First-principles data

r²SCAN+rVV10 predicts that Pm-3m MgPd(110) on F-43m YNiBi(110) has a shortest distance across of 2.68 Å and an interface dipole of 0.56 eV.

r²SCAN+rVV10 predicts that the Fm-3m Al (100)/F-43m TaRuSb (110) interface, fit 2 has a shortest distance across of 2.54 Å and an interface dipole of 0.504 eV.

r²SCAN+rVV10 predicts that the Pm-3m Ti3AlN (110)/I-42d ZnSnAs2 (110) interface has a shortest distance across of 2.60 Å and an interface dipole of -1.44 eV.

r²SCAN+rVV10 gives the I41md TaAs (001)/F-43m GaP (100) interface a shortest distance across of 2.38 Å.

r²SCAN+rVV10 gives the Cmcm YGe (010)/P63/m Si3N4 (10-10) interface a shortest distance across of 2.27 Å and an interface dipole of -3.14 eV.

r²SCAN+rVV10 gives the P63/mmc PtSn (10-11)/P42/mnm TiO2 (100) interface a shortest distance across of 2.06 Å and an interface dipole of -0.606 eV.

r²SCAN+rVV10 predicts that the Pm-3n W (100)/R-3m MgCN2 (01-12) interface has a shortest distance across of 2.19 Å and an interface dipole of 2.21 eV.

r²SCAN+rVV10 predicts that Fd-3m MgAl2O4(100) on Ibam SiS2(010) has a shortest distance across of 1.74 Å.

r²SCAN+rVV10 gives the R-3 Mo3Te4 (10-11)/F-43m BAs (110) interface a shortest distance across of 2.39 Å and an interface dipole of 0.06 eV.

r²SCAN+rVV10 gives the P3121 GeO2 (10-11)/Ia-3 In2O3 (100) interface a shortest distance across of 1.70 Å.

r²SCAN+rVV10 gives the P63/mmc Nb4AlC3 (0001)/Fm-3m GeTe (111) interface a shortest distance across of 2.68 Å and an interface dipole of 0.37 eV.

r²SCAN+rVV10 predicts that Pm-3m LaCd(100) on Fd-3m C(100) has a shortest distance across of 2.39 Å.

r²SCAN+rVV10 predicts that the Fm-3m Al (100)/Fd-3m C (100) interface has a shortest distance across of 1.96 Å.

r²SCAN+rVV10 gives the P3121 AlPO4 (10-10)/P3121 GaPO4 (10-10) interface, fit 2 a shortest distance across of 1.75 Å.

r²SCAN+rVV10 gives the Pm-3m Ti3InN (111)/P-3m1 ZrSe2 (0001) interface a shortest distance across of 2.48 Å and an interface dipole of -0.66 eV.

r²SCAN+rVV10 predicts that P-6m2 TaN(10-10) on P212121 KAs(001) has a shortest distance across of 2.96 Å and an interface dipole of 3.35 eV.

r²SCAN+rVV10 gives the Pm-3n V3Sn (110)/P63mc CdSe (11-20) interface a shortest distance across of 2.43 Å and an interface dipole of -0.536 eV.

r²SCAN+rVV10 gives the Cmcm CrB (010)/R-3m Bi2Se3 (0001) interface a shortest distance across of 2.25 Å and an interface dipole of -0.699 eV.

r²SCAN+rVV10 gives the P6/mmm YSi2 (10-11)/4H SiC (11-20) interface a shortest distance across of 1.89 Å and an interface dipole of -0.817 eV.

r²SCAN+rVV10 predicts that the Pnma Ni3B (011)/F-43m ZnTe (110) interface has a shortest distance across of 2.28 Å and an interface dipole of 0.48 eV.

r²SCAN+rVV10 predicts that the Fm-3m Ag (110)/Cmcm KCuO2 (010) interface has a shortest distance across of 2.21 Å and an interface dipole of 2.19 eV.

r²SCAN+rVV10 gives the P-43m Cu3TaSe4 (110)/F-43m InP (110) interface a shortest distance across of 2.19 Å.

r²SCAN+rVV10 predicts that P63mc MoN(10-10) on I41/amd Mg2NF(001) has a shortest distance across of 1.97 Å.

r²SCAN+rVV10 gives Im-3m Na(111) on P-3m1 HfSe2(0001) a shortest distance across of 2.90 Å and an interface dipole of -2.39 eV.